First-principles data

UNi4In (F-43m)
functional: r²SCAN
ΔHf: -0.2 eV atom⁻¹

ScPd5As (P4/mmm)
functional: r²SCAN
high-energy cut-off of the phonon spectrum: 32 meV

Ag2ZnF5 (Cc), (001) surface, ending in F over Zn and, on the other side, ending in Ag over F
functional: r²SCAN
mean surface excess energy per unit area: 0.40 J m⁻²
mean direction-averaged surface stress (tensile positive): 0.0 N/m

AlCoCuNi (Pmmm)
functional: HSE
remark: doubtful
lowest zone-centre optic mode frequency (negative when imaginary): 128.4 cm-1

Ca8IrIn2 (C2/m)
functional: r²SCAN
real dielectric function ε1(633 nm): -4.9
imaginary part of the dielectric function at 633 nm: 15

TiVO4 (C222_1)
functional: SevenNet-0 (machine-learned potential)
remark: without LO-TO splitting
ω_max(Γ): 768 cm-1

amorphous Si0.65La0.3B0.05OxNy (N/(N+O) = 0.15)
functional: r2SCAN+rVV10
remark: a learned potential made the glass
harmonic phonon specific heat at 100 K: 0.200 J/g·K
harmonic phonon specific heat at 150 K: 0.299 J/g·K
harmonic phonon specific heat at 200 K: 0.379 J/g·K
harmonic phonon specific heat at 250 K: 0.445 J/g·K
harmonic phonon specific heat at room temperature: 0.498 J/g·K
harmonic phonon specific heat at 400 K: 0.577 J/g·K

Pu3Ir4P4 (Immm)
functional: r²SCAN
net magnetization: 0.32 T
spin polarization at the Fermi level: 41 %